Computed values

MACE-MPA-0 (machine-learned potential) predicts that Ca2CdTeO6 in Fm-3m has a unit cell volume of 558.5 Å³ and a number of formula units Z of 4.

MACE-MPA-0 (machine-learned potential) predicts that Fe₃RhPd₂ in Cmmm has a unit cell volume (12 atoms) of 166.8 Å³ and a volume per atom of 13.90 Å³.

HSE06 predicts that Ca₃GeO in Imma has a unit cell volume of 420.3 Å³ and a number of atoms in the cell of 20.

r2SCAN predicts that Mg₅SeS₄ in I4/mmm has a unit cell volume (20 atoms) of 364.0 Å³.

EAM (force field) gives TaWAl in P6̄m2 a unit cell volume of 52.32 Å³, a number of formula units Z of 1 and a volume per atom of 17.44 Å³.

r2SCAN predicts that TaWMoRu in F4̄3m has a unit cell volume of 250.4 Å³ and a number of formula units Z of 4.

PET-OMat-S (machine-learned potential) predicts that AuGaSTe in Aem2 has a unit cell volume (32 atoms) of 849.0 Å³ and a volume per atom of 26.53 Å³.

SCAN predicts that NbPtCu₂ in P4/mmm has a unit cell volume (Z = 1) of 56.54 Å³ and a volume per atom of 14.14 Å³.

r2SCAN predicts that GdCuO2 in R-3m has a unit cell volume (hexagonal axes) of 192.0 Å³, a number of formula units Z of 3 and a volume per atom of 16.00 Å³.

HSE06 gives NbPd4 in I4/m a unit cell volume (10 atoms) of 151.5 Å³ and a volume per atom of 15.15 Å³.

PET-OMat-S (machine-learned potential) predicts that KAcSeTe in R3m has a unit cell volume (hexagonal axes, 12 atoms) of 462.8 Å³.

PBE gives rock-salt TaC a unit cell volume (8 atoms) of 89.81 Å³.

PBE gives B20 MnSi in P2₁3 a unit cell volume of 92.24 Å³, a number of formula units Z of 4 and a volume per atom of 11.53 Å³.

r²SCAN+rVV10 gives GaMoO₂ in P2/c a unit cell volume of 90.64 Å³, a number of atoms in the cell of 8 and a volume per atom of 11.33 Å³.

SevenNet-0 (machine-learned potential) predicts that Ag₆BiSbSe₆ in R3 has a unit cell volume (hexagonal axes, Z = 3) of 1091 Å³ and a volume per atom of 25.97 Å³.

PBEsol gives ZrV₂WN₂ in Pmma a unit cell volume of 139.3 Å³ and a number of formula units Z of 2.

PET-OMAD-S (machine-learned potential) gives Y3Cu4Si2 in C2/m a unit cell volume of 322.2 Å³ and a number of formula units Z of 2.

PET-OMAD-S (machine-learned potential) gives Ti₂MoAl₃ in P2/m a unit cell volume of 92.13 Å³ and a number of atoms in the cell of 6.

r²SCAN+rVV10 predicts that Ni2InSn3 in P42/mcm has a unit cell volume of 234.4 Å³ and a number of formula units Z of 2.

PBEsol gives AlTaO₄ in P4̄m2 a unit cell volume of 58.57 Å³ and a number of atoms in the cell of 6.

PBE+D3(BJ) gives Bi3SbSe2Te4 in Cm a unit cell volume of 620.5 Å³ and a number of atoms in the cell of 20.

r2SCAN gives NbAu₃ in Pmmn a unit cell volume (Z = 2) of 139.0 Å³.

PET-MAD-S 1.6+D3(BJ) (machine-learned potential) predicts that Sn₂PbCd₂S₅ in C2/m has a unit cell volume of 459.2 Å³ and a number of atoms in the cell of 20.

r2SCAN gives Hg₄CdS₅ in C2 a unit cell volume of 529.4 Å³ and a number of atoms in the cell of 20.

HSE06 gives Al₂S₃ in Pbcn a unit cell volume (20 atoms) of 333.9 Å³.

PBEsol gives ScAu₈Ga₂ in P1̄ a unit cell volume (Z = 1) of 186.1 Å³.

r2SCAN gives Zr2Ru2PtGe2 in P-4m2 a unit cell volume of 122.4 Å³ and a number of atoms in the cell of 7.

PET-OMat-S (machine-learned potential) predicts that GeBi₂Se₂Te₂ in I4̄m2 has a unit cell volume (14 atoms) of 442.7 Å³.

r²SCAN+rVV10 predicts that TlCaI3 in Cmcm has a unit cell volume of 778.6 Å³ and a number of atoms in the cell of 20.

RPBE predicts that demicheleite-(I) (BiSI) (remark: it relaxed far from the starting structure) has a unit cell volume (Z = 4) of 598.6 Å³.

PBEsol predicts that H₂HgSiO₄ in Pm has a unit cell volume (Z = 1) of 68.71 Å³.

PBEsol gives Sr₂InTaO₆ in C2/m a unit cell volume (20 atoms) of 266.4 Å³.